DFT results

Formula	Symmetry	Case	Method	Remark	Result
LiFe₃Pd₄Al₈	R3̄m	-	r2SCAN	-	elastic shear modulus 76 GPa; modulus of elasticity 191 GPa
CaLaSb₄	Cmmm	-	r²SCAN+rVV10	-	Fermi-level DOS including spin-orbit effects 0.31 per eV per atom
Mg₅NiO₆	C2/m	at a temperature of 300 K	r²SCAN+U	-	a-axis lattice thermal conductivity of a single 100 nm grain 14 W/(m·K); lattice thermal conductivity κL of an individual 100 nm crystallite along the b axis 13 W/(m·K); lattice contribution to the thermal conductivity along c within one grain of size 100 nm 14 W/(m·K)
Pt₄Si	P4/nmm	-	r²SCAN+rVV10	-	intermediate principal plasma energy normalized to the largest 1; solar absorptance of a flat surface 34 %; visible light transmission (VLT) at 10 nm film thickness 26 %; −ε1/ε2 at 633 nm 0.46; optical reflectivity at a wavelength of 633 nm 63 %; polarization-dependent reflectance difference (633 nm) 9 points
PaH₂Te	Pmmn	-	HSE06	-	calculated band-gap energy 0.5 eV
C₁₄H₁₄BrNO₃	P1̄	-	r²SCAN+rVV10	-	electron effective mass 3.50 m₀
Ba₆Au₂HI₃	C2/m	-	r²SCAN+rVV10	-	electron occupation of the 5p subshell per barium atom 6.0; occupied Ba 5p band center relative to the Fermi level -14.69 eV; electron occupation of the 5d subshell per gold atom 9.8; occupied Au 5d band center relative to the Fermi level -4.90 eV; electron occupation of the 1s subshell per hydrogen atom 1.6; occupied H 1s band center relative to the Fermi level -4.08 eV
W7Mo4Cr	P1	-	r2SCAN	-	Vzz(Cr) 1.10 ×10²¹ V/m²; asymmetry parameter η of the Cr EFG tensor 0.31; magnitude of the Cr quadrupole coupling constant 3.99 MHz; Cr NQR frequency ν_NQR (highest line) 2.03 MHz
PtTeCl₂	P1̄	two-dimensional structure, 2-layer	r²SCAN+rVV10	-	surface electron affinity (EA) 5.6 eV
ordered BaMg₁.₅Zn₀.₅	R3̄m	-	r2SCAN	metallic, and in good metals electrons carry most of the heat	ratio of bulk modulus to shear modulus 2.18; longitudinal acoustic velocity 3.29 km s⁻¹; shear sound velocity 1.76 km s⁻¹; average speed of sound 1.96 km s⁻¹; TD 185 K; κ_min 0.38 W/(m·K)
ZnSn₂	Fm3̄m	-	PBEsol	doubtful: the k-mesh, or the interpolation on it, may be too coarse	DOS near EF (about ±0.2 eV) 0.182 states/eV per atom; Fermi-surface average of vF 6.635 10⁵ m/s
AgMg(110) on W-ended WC(0001) (tungsten carbide structure)	-	-	r²SCAN+rVV10	-	work of separation 3.06 J/m2; adhesion work (no more than twice the surface energy of the metal) 2.18 J/m2; wetting angle 0 degrees; vertical distance across the interface 2.42 angstrom
Fe(110) on Li2SiO3(100) (lithium metasilicate structure)	-	-	r²SCAN+rVV10	this method failed a lab check: a work of adhesion's change between two substrates	work of separation 0.71 J/m2; adhesion work (no more than twice the surface energy of the metal) 0.71 J/m2; wetting angle 139 degrees
bulk Janus 3R-molybdenum sulfoselenide	-	substitutional chromium impurity at the molybdenum site (Cr_Mo)	r²SCAN+rVV10 with HSE06 band edges	-	ZPL (h⁺ capture at q = -1) 0.81 eV; mean phonon energy ħω for hole capture at q = -1 28 meV
ScZr₃C₂	P3̄m1	-	r2SCAN	-	resistivity–mean free path product along the worst axis 27.2 ×10⁻¹⁶ Ω m²
ordered LaNi₄Si₀.₅Ge₀.₅	Immm	-	SevenNet-0 (machine-learned potential)	-	volume per atom 15 Å³ per atom
Ca3Mg6BiSb2As3	P31m	-	TPSS	doubtful: it includes the strain energy of another functional's geometry	ΔEf -0.8 eV per atom
SrCu₃O₄	P4/mmm	-	PBEsol	-	bulk modulus 94 GPa
Ca2InOsO6	P21/c	at 300 K	r2SCAN	-	ω at 50% κph accumulation 67 cm^-1; ω at 90% κph accumulation 193 cm^-1
La₂Pt	R3̄m	-	r2SCAN	-	relative spread of the superconducting gap Δk across the Fermi surface in r2SCAN 39 %; coherence length ξ of the defect-free superconductor calculated with the r2SCAN functional 157 nm; intrinsic London penetration depth calculated with r²SCAN 66 nm; λ⟨ω²⟩ (r2SCAN) 51 meV²; Allen–Dynes logarithmic average frequency 6.7 meV
LuNiGa	P6̄m2	-	HSEsol	-	calculated band-gap energy 0.0 eV
GeAsP	P2₁	-	r²SCAN with spin–orbit coupling	The undoped crystal's own electrons and holes change the coefficient by 10 μV/K or more up to 10¹⁸ per cm³ at 900 K, and the second set's often at heavier doping and lower temperature too. Those values hang on the gap, and on giving electrons and holes the same relaxation time. r2SCAN usually makes a gap too narrow. HSE06 gives these bands a gap of 1.42 eV	undoped Seebeck coefficient α at 600 K (scattering rate ∝ DOS) -661 μV/K; undoped Seebeck coefficient α at 900 K (scattering rate ∝ DOS) -483 μV/K
Mg₂Rh₃Bi	P3̄m1	-	r2SCAN	-	Vzz(Mg) 0.20 ×10²¹ V/m²; asymmetry parameter η of the Mg EFG tensor 0.00; magnitude of the Mg quadrupole coupling constant 0.953 MHz; Mg NQR frequency ν_NQR (highest line) 0.286 MHz; Vzz(Bi) -1.73 ×10²¹ V/m²; asymmetry parameter η of the Bi EFG tensor 0.00
BaMnSO	P2₁/m	-1% biaxial strain parallel to (010)	AK13	-	total magnetic moment per atom 0.0 μB/atom